Compound	Symmetry	Functional	Result
PuTe2	P4/nmm	r2SCAN+rVV10	plutonium 6d density of states at the Fermi energy per eV per plutonium atom 0.099; plutonium 5f density of states at the Fermi energy per eV per plutonium atom 2.36; tellurium 5s density of states at the Fermi energy per eV per tellurium atom 0.016; tellurium 5p density of states at the Fermi energy per eV per tellurium atom 0.18
La2Ag2In	Cmmm	r2SCAN	lanthanum 5d density of states at the Fermi energy per eV per lanthanum atom 1.23; lanthanum 4f density of states at the Fermi energy per eV per lanthanum atom 0.12; silver 4d density of states at the Fermi energy per eV per silver atom 0.042; indium 5s density of states at the Fermi energy per eV per indium atom 0.058; indium 5p density of states at the Fermi energy per eV per indium atom 0.45
Zr4Rh7Ga6	Im-3m	r2SCAN	zirconium 4d density of states at the Fermi energy per eV per zirconium atom 1.20; rhodium 4d density of states at the Fermi energy per eV per rhodium atom 0.76; gallium 4s density of states at the Fermi energy per eV per gallium atom 0.031; gallium 4p density of states at the Fermi energy per eV per gallium atom 0.49
Rb3SnBiSb2	Cm	r2SCAN+rVV10	tin 5s density of states at the Fermi energy per eV per tin atom 0.004; tin 5p density of states at the Fermi energy per eV per tin atom 0.019; bismuth 6s density of states at the Fermi energy per eV per bismuth atom 0.001; bismuth 6p density of states at the Fermi energy per eV per bismuth atom 0.039; antimony 5s density of states at the Fermi energy per eV per antimony atom 0.007; antimony 5p density of states at the Fermi energy per eV per antimony atom 0.050
ScNiRhAu	Pmmm	r2SCAN	scandium 3d density of states at the Fermi energy per eV per scandium atom 0.28; nickel 3d density of states at the Fermi energy per eV per nickel atom 1.29; rhodium 4d density of states at the Fermi energy per eV per rhodium atom 0.79; gold 5d density of states at the Fermi energy per eV per gold atom 0.21
La4SnAs2Se	P2/m	r2SCAN+rVV10	selenium 4p density of states at the Fermi energy per eV per selenium atom 0.014
Mg4Pt15In	P4/mmm	r2SCAN	platinum 5d density of states at the Fermi energy per eV per platinum atom 0.91; indium 5s density of states at the Fermi energy per eV per indium atom 0.17; indium 5p density of states at the Fermi energy per eV per indium atom 0.14
Sc2MgAl5	Amm2	r2SCAN	scandium 3d density of states at the Fermi energy per eV per scandium atom 0.57; aluminum 3p density of states at the Fermi energy per eV per aluminum atom 0.20
RuIrGa2	P4/mmm	r2SCAN	ruthenium 4d density of states at the Fermi energy per eV per ruthenium atom 0.72; iridium 5d density of states at the Fermi energy per eV per iridium atom 0.25; gallium 4s density of states at the Fermi energy per eV per gallium atom 0.035; gallium 4p density of states at the Fermi energy per eV per gallium atom 0.095
Ba2Pt4ZnIn3	P-4m2	r2SCAN	barium 5d density of states at the Fermi energy per eV per barium atom 0.47; platinum 5d density of states at the Fermi energy per eV per platinum atom 0.26; zinc 3d density of states at the Fermi energy per eV per zinc atom 0.007; indium 5s density of states at the Fermi energy per eV per indium atom 0.10; indium 5p density of states at the Fermi energy per eV per indium atom 0.61
Pd4GeP	Pnma	r2SCAN	palladium 4d density of states at the Fermi energy per eV per palladium atom 0.20; germanium 4s density of states at the Fermi energy per eV per germanium atom 0.097; germanium 4p density of states at the Fermi energy per eV per germanium atom 0.25; phosphorus 3p density of states at the Fermi energy per eV per phosphorus atom 0.36
Cs3CeCu2Br9	P-3m1	r2SCAN+rVV10	cerium 5d density of states at the Fermi energy per eV per cerium atom 0.055; cerium 4f density of states at the Fermi energy per eV per cerium atom 5.44; copper 3d density of states at the Fermi energy per eV per copper atom 1.36; bromine 4p density of states at the Fermi energy per eV per bromine atom 0.18
La4PdPTe2	P2/m	r2SCAN+rVV10	lanthanum 5d density of states at the Fermi energy per eV per lanthanum atom 1.04; lanthanum 4f density of states at the Fermi energy per eV per lanthanum atom 0.086; palladium 4d density of states at the Fermi energy per eV per palladium atom 0.10; phosphorus 3p density of states at the Fermi energy per eV per phosphorus atom 0.086; tellurium 5s density of states at the Fermi energy per eV per tellurium atom 0.011; tellurium 5p density of states at the Fermi energy per eV per tellurium atom 0.065
SrPd3Tl2	P6/mmm	r2SCAN	strontium 4d density of states at the Fermi energy per eV per strontium atom 0.16; palladium 4d density of states at the Fermi energy per eV per palladium atom 0.14; thallium 6s density of states at the Fermi energy per eV per thallium atom 0.038; thallium 6p density of states at the Fermi energy per eV per thallium atom 0.31
KMo2O2Cl6	C2/m	r2SCAN+U+rVV10	molybdenum 4d density of states at the Fermi energy per eV per molybdenum atom 0.61; oxygen 2p density of states at the Fermi energy per eV per oxygen atom 0.11; chlorine 3p density of states at the Fermi energy per eV per chlorine atom 0.12
LaGa2Al2	P4/nmm	r2SCAN	lanthanum 5d density of states at the Fermi energy per eV per lanthanum atom 0.68; lanthanum 4f density of states at the Fermi energy per eV per lanthanum atom 0.15; gallium 4s density of states at the Fermi energy per eV per gallium atom 0.084; gallium 4p density of states at the Fermi energy per eV per gallium atom 0.14; aluminum 3p density of states at the Fermi energy per eV per aluminum atom 0.16
MgZn4Al	Immm	r2SCAN	zinc 3d density of states at the Fermi energy per eV per zinc atom 0.008; aluminum 3p density of states at the Fermi energy per eV per aluminum atom 0.29
Ba2RhPt	R3m	r2SCAN+rVV10	barium 5d density of states at the Fermi energy per eV per barium atom 0.27; rhodium 4d density of states at the Fermi energy per eV per rhodium atom 0.16; platinum 5d density of states at the Fermi energy per eV per platinum atom 0.078
Ca3CuAl3	C2/m	r2SCAN	calcium 3d density of states at the Fermi energy per eV per calcium atom 0.50; copper 3d density of states at the Fermi energy per eV per copper atom 0.12; aluminum 3p density of states at the Fermi energy per eV per aluminum atom 0.76
Ni6SiSe2	I4mm	r2SCAN	nickel 3d density of states at the Fermi energy per eV per nickel atom 0.47; silicon 3p density of states at the Fermi energy per eV per silicon atom 0.17; selenium 4p density of states at the Fermi energy per eV per selenium atom 0.33
Y3ScSn2C	Immm	r2SCAN	yttrium 4d density of states at the Fermi energy per eV per yttrium atom 0.075; scandium 3d density of states at the Fermi energy per eV per scandium atom 0.064; tin 5s density of states at the Fermi energy per eV per tin atom 0.002; tin 5p density of states at the Fermi energy per eV per tin atom 0.033; carbon 2p density of states at the Fermi energy per eV per carbon atom 0.012
PdCu6Zn2	Immm	r2SCAN	palladium 4d density of states at the Fermi energy per eV per palladium atom 0.30; copper 3d density of states at the Fermi energy per eV per copper atom 0.10; zinc 3d density of states at the Fermi energy per eV per zinc atom 0.007
La2YbNiPt2Pb3	Amm2	r2SCAN	lanthanum 5d density of states at the Fermi energy per eV per lanthanum atom 0.40; lanthanum 4f density of states at the Fermi energy per eV per lanthanum atom 0.057; ytterbium 5d density of states at the Fermi energy per eV per ytterbium atom 0.26; ytterbium 4f density of states at the Fermi energy per eV per ytterbium atom 3.49; nickel 3d density of states at the Fermi energy per eV per nickel atom 0.44; platinum 5d density of states at the Fermi energy per eV per platinum atom 0.14
SrCo2Ga	R-3m	r2SCAN	strontium 4d density of states at the Fermi energy per eV per strontium atom 0.13; cobalt 3d density of states at the Fermi energy per eV per cobalt atom 0.40; gallium 4s density of states at the Fermi energy per eV per gallium atom 0.023; gallium 4p density of states at the Fermi energy per eV per gallium atom 0.37